Simulation summary

Task: estimate the DFT-r2SCAN result for Sr₂P₂TeO₉ (P1̄).
Answer: hole mass 16° off the (010) normal 3.0 m_0, effective hole mass 8° away from the [101̄] direction 6.2 m_0 and effective hole mass 10° away from the [111] direction 14 m_0

Q: What does r²SCAN+rVV10 give for CdBiO₂Br (P2₁/m)?
A: The hole effective mass along the b axis is 1.4 m_0, the effective hole mass 2° away from the [101̄] direction is 1.4 m_0 and the effective hole mass 12° away from the [101] direction is 4.2 m_0.

Q: What does r²SCAN+rVV10 give for CuAlI2Br2 (C2)?
A: The hole effective mass along [100] is 1.2 m_0, the hole effective mass along the b axis is 12 m_0 and the effective mass of holes along c* is 17 m_0.

Task: estimate the r²SCAN+rVV10 result for PbAg₂F₆ (P1̄).
Answer: hole effective mass along [100] 0.58 m_0 and hole eff. mass (3° from ab-plane normal) 14 m_0

Q: What does DFT-r2SCAN give for Hf₂SrBaO₆ (I4̄2m)?
A: The m* of holes parallel to the (001) plane is 3.1 m_0 and the hole effective mass along the c axis is 1.6 m_0.

Task: estimate the r²SCAN+rVV10 result for PuCuNaTe₃ (Cmcm).
Answer: hole effective mass along the c axis 1.6 m_0, hole effective mass along the b axis 6.6 m_0 and hole effective mass along [100] 21 m_0

Task: estimate the r²SCAN+rVV10 result for YInSe3 (P21/m).
Answer: hole effective mass along [100] 0.20 m_0 and hole effective mass along the b axis 3.4 m_0

Task: estimate the r²SCAN+rVV10 result for C₅H₆N₂O₄ (P1̄).
Answer: hole mass 14° off the (010) normal 18 m_0 and effective hole mass 38° away from the [101] direction 29 m_0

Q: What does r²SCAN+rVV10 give for Ra(PF6)2 (P1)?
A: The hole effective mass along the b axis is 6.6 m_0.

Task: estimate the DFT-r2SCAN result for Zn₂Gd₂SbAsO₂ (P4mm).
Answer: m* of holes parallel to the (001) plane 0.24 m_0 and hole effective mass along the c axis 2.0 m_0

Task: estimate the DFT-r2SCAN result for Na3PaNb2N6 (C2/m).
Answer: hole eff. mass (5° from ab-plane normal) 1.0 m_0, hole effective mass along the b axis 1.6 m_0 and effective mass of holes at 5° to the a-axis 2.1 m_0

Task: estimate the DFT-r2SCAN result for CuK₄Si₂O₇ (P1̄).
Answer: effective hole mass 18° away from the [110] direction 24 m_0

Q: What does r²SCAN+rVV10 give for ScTl₂NaCl₆ (P2₁/c)?
A: The hole eff. mass (6° from ab-plane normal) is 1.3 m_0, the hole effective mass along the b axis is 2.0 m_0 and the effective mass of holes at 6° to the a-axis is 3.5 m_0.

Task: estimate the r²SCAN+rVV10 result for In4Se3S (Pmn21).
Answer: hole effective mass along the c axis 0.52 m_0, hole effective mass along the b axis 0.74 m_0 and hole effective mass along [100] 0.85 m_0

Q: What does DFT-r2SCAN give for Cr₃Mg₂YS₈ (R3̄m)?
A: The m* of holes parallel to the (001) plane is 3.9 m_0 and the hole effective mass along the c axis is 3.8 m_0.

Q: What does r²SCAN+rVV10 give for C₁₃H₁₀CuN₂O₆ (P1̄)?
A: The effective hole mass 5° away from the [101] direction is 7.4 m_0 and the effective hole mass 15° away from the [011] direction is 28 m_0.

Task: estimate the r²SCAN+rVV10 result for Ba2PrPaS6 (P21/c).
Answer: effective mass of holes at 13° to the bc-plane normal 3.0 m_0, hole effective mass along the b axis 3.6 m_0 and m* of holes at 13° from the c-axis 4.7 m_0

Task: estimate the r²SCAN+rVV10 result for RhOF (Pmmn).
Answer: hole effective mass along the b axis 0.16 m_0, hole effective mass along [100] 2.6 m_0 and hole effective mass along the c axis 3.8 m_0

Q: What does DFT-r2SCAN give for HfCaNa₂S₄ (P2/m)?
A: The hole effective mass along the b axis is 0.33 m_0, the effective mass of holes at 2° to the a-axis is 1.1 m_0 and the hole eff. mass (2° from ab-plane normal) is 9.7 m_0.

Q: What does r²SCAN+U+rVV10 give for Mn₂Cs₃Cl₇ (I4/mmm)?
A: The m* of holes parallel to the (001) plane is 7.8 m_0 and the hole effective mass along the c axis is 5.6 m_0.

Task: estimate the DFT-r2SCAN result for Cu₂KP (I4₁/amd).
Answer: m* of holes parallel to the (001) plane 0.37 m_0 and hole effective mass along the c axis 1.2 m_0

Q: What does DFT-r2SCAN give for Hg₂Fr₃F₇ (I4/mmm)?
A: The m* of holes parallel to the (001) plane is 1.1 m_0.

Q: What does DFT-r2SCAN give for Ba₄B₁₁O₂₀F (Cmc2₁)?
A: The hole effective mass along the c axis is 11 m_0.

Q: What does DFT-r2SCAN give for Sr₂Ge₃O₈ (P2₁/c)?
A: The effective hole mass 23° away from the [101] direction is 11 m_0.